Tl2BiF5 (Fmm2) | HSE06 | calculated direct band gap 4.68 eV
SrSi2O2N2 (Cmc2_1) | HSE06 | calculated direct band gap 5.43 eV [expt.: SrSi2O2N2 (P1): band gap 5.88 eV]
RbYO2 (R-3m) | HSE06 | calculated direct band gap 5.34 eV
LuGaO3 (P63/mmc) | HSE06 | calculated direct band gap 4.54 eV | D_calc 8.12 g/cm^3 [expt.: LuGaO3 (phase not stated): density 8.8 g/cm³]
Cr(SO4)F (C2/c) | r²SCAN+U | calculated direct band gap 3.42 eV
K2PtP2 (Cmcm) | HSE06 | calculated direct band gap 1.26 eV
Ga2S3 (Imm2) | HSE06 | calculated direct band gap 2.75 eV [expt.: Ga2S3 (Cc): band gap 2.8 eV]
LiPbF3 (P6_3) | r²SCAN | calculated direct band gap 5.53 eV